First-principles data

| formula | space group | case | theory | remark | result |
|---|---|---|---|---|---|
| BaNb4O6 | P4/mmm | 600 K | r²SCAN | metallic, and in good metals electrons carry most of the heat; by r2SCAN, their part is 29 W/(m K) at 300 K; the lattice part leaves out scattering by electrons, so may be too high | phonon thermal conductivity 5.3 W/(m K); lattice contribution to thermal conductivity in the isotopically pure limit 5.3 W/(m K); κ_lat (grain size 100 nm) 4.4 W/(m K); phononic thermal diffusivity 1.8 mm²/s; volumetric heat capacity at constant volume 2.97 MJ/(m³ K); heat-capacity-weighted relative anharmonic linewidth (% of phonon frequency) 2.0 |
| C8H4CuN4NiS4 | P42/mmc | 300 K | r2SCAN+rVV10 | - | phonon thermal conductivity along the a axis 1.3 W/(m K); LTC along the b-axis 1.3 W/(m K) |